At the rVV10 level, Pb4HgSTe4 (R3m) shows a mean electron mass of 0.46 m_e.

According to r²SCAN+U, CoHoB$_{5}$O$_{10}$ (P2$_{1}$/c) has a hole mass (along b) of 35 m_e and a hole mass (at 12° from c) of 39 m_e.

At the revTPSS level, tetragonal TiPbO$_{3}$ (P4mm) shows an energy of formation of -2.4 eV/atom. As measured, it has a formation enthalpy of -1198.7 kJ/mol (macedonite, 298.15 K).

At the DFT-r2SCAN level, Cs2Mg3ScF12 (R-3m) shows a mean Bader charge (Cs) of 0.95 e, a mean Bader charge (Mg) of 1.79 e, a mean Bader charge (Sc) of 2.25 e and a mean Bader charge (F) of -0.79 e.

According to DFT-HSE06, C$_{11}$H$_{11}$N$_{3}$O$_{4}$ (P$\bar{1}$) has a calculated band gap of 2.9 eV.

According to r²SCAN+rVV10, SiAs (R-3m) has a field gradient Vzz (Si) of -2.04 ×10²¹ V/m², a field gradient's asymmetry (Si) of 0.00, a field gradient Vzz (As) of -9.75 ×10²¹ V/m², a field gradient's asymmetry (As) of 0.00, a quadrupole coupling size (As) of 73.3 MHz and a highest NQR line (As) of 36.7 MHz.

At the DFT-r2SCAN level, Ag$_{4}$PdCu (Pmmm) shows a lowest optical phonon at the zone centre (negative if imaginary) of 52.34 cm⁻¹.

At the PET-OMAD-S (machine-learned potential) level, Zr3Pd4Bi2As2 (I-42m) shows a shear modulus (Hill average) of 33.20 GPa, a Young's modulus (Hill average) of 90.11 GPa, an elastic constant C11 of 135.7 GPa, an elastic constant C12 of 82.13 GPa, an elastic constant C13 of 92.13 GPa and an elastic constant C33 of 145.9 GPa.

According to r²SCAN+U, V$_{5}$Sr$_{3}$O$_{12}$ (I4$_{1}$/acd) has a calculated band gap of 0.4 eV.

According to r²SCAN+rVV10, PbCl2-type EuCl$_{2}$ has an other spins edge below the valence band top of 4.08 eV and an other spins edge above the conduction band bottom of 0.50 eV.

At the DFT (LDA) level, NbSeS (R-3m) shows a calculated band gap of 0.0 eV.

At the r²SCAN+rVV10 level, Ba2SiS4 (Pnma) shows an electron density of states mass of 1.6 m_e, an effective density of conduction states at 300 K of 5e+19 per cm³, a distance to the next conduction band of 0.00 eV, a hole mass of 1.4 m_e, a hole density of states mass of 4.2 m_e and an effective density of valence states at 300 K of 2.1e+20 per cm³.